Computed values

[HSEsol] TiLi3NaSe4 (space group P-43m): unit-cell volume = 229.0 Å³, number of formula units Z = 1
[DFT-PBEsol] ZnAu2MgBa (space group F222): unit-cell volume (Z = 4) = 462.1 Å³, volume per atom = 23.11 Å³
[PET-MAD-S 1.6 (machine-learned potential)] Li2Ca2SbAs (space group Pmm2): unit-cell volume = 140.8 Å³, number of atoms in the cell = 6
[MS-B86bl] Al3Sc (space group R-3m): unit-cell volume (hexagonal axes) = 631.3 Å³, number of atoms in the cell = 36
[DFT-PBEsol] InPd6Mn (space group Cmmm): unit-cell volume = 480.9 Å³, number of atoms in the cell = 32
[DFT-r2SCAN] V2Be3B (space group P63/mmc): unit-cell volume (12 atoms) = 106.7 Å³
[DFT-PBE] Bi2CrTi4 (space group I4/mcm): unit-cell volume = 568.7 Å³, number of formula units Z = 4, volume per atom = 20.31 Å³
[DFT-r2SCAN] Si2S3O (space group C2): unit-cell volume = 247.4 Å³, number of atoms in the cell = 12, volume per atom = 20.62 Å³
[DFT (LDA)] Ca2Ge (space group Pnma): unit-cell volume = 307.8 Å³, number of atoms in the cell = 12, volume per atom = 25.65 Å³
[r2SCAN+rVV10] SnTe (space group Cmc21): unit-cell volume = 258.4 Å³, number of atoms in the cell = 8
[r2SCAN+rVV10] SnSb4 (space group R-3m): unit-cell volume (hexagonal axes, Z = 3) = 432.1 Å³
[DFT-PBE] Ga2InP3 (space group Cmc21): unit-cell volume = 541.9 Å³, number of atoms in the cell = 24
[SCAN+rVV10] ZrSiS (space group P4/nmm): unit-cell volume (6 atoms) = 101.8 Å³
[DFT-r2SCAN] Al5CaP3 (space group Pm): unit-cell volume = 1465 Å³, number of formula units Z = 8
[DFT-r2SCAN] MgN6 (space group Fddd) (remark: doubtful: the result may have an error that comes from the set-up or the analysis): unit-cell volume = 916.0 Å³, number of formula units Z = 8
[MACE-MPA-0 (machine-learned potential)] Al2Ta5W (space group P-4m2): unit-cell volume (Z = 1) = 135.8 Å³
[HISS+SOC] SnGe3Pb8 (space group P3m1): unit-cell volume = 423.8 Å³, number of formula units Z = 1
[PBE+D3(BJ)] Al4Te2SeS (space group P3m1): unit-cell volume = 212.4 Å³, number of formula units Z = 1
[RPBE] B20 CoGe (space group P213): unit-cell volume (Z = 4) = 102.1 Å³
[SevenNet-0 (machine-learned potential)] HfSnSi2O8 (space group I-4m2): unit-cell volume (24 atoms) = 265.5 Å³
[MS1] Cs4Ag2PAs (space group Amm2): unit-cell volume = 594.4 Å³, number of atoms in the cell = 16, volume per atom = 37.15 Å³
[DFT-PBE] Cu2Pt (space group Immm): unit-cell volume = 80.04 Å³, number of formula units Z = 2, volume per atom = 13.34 Å³
[WC] PbSrTeO6 (space group P312): unit-cell volume (Z = 1) = 136.5 Å³
[PET-OMat-S (machine-learned potential)] AgCuZnSiTeSe3 (space group P1): unit-cell volume = 197.6 Å³, number of atoms in the cell = 8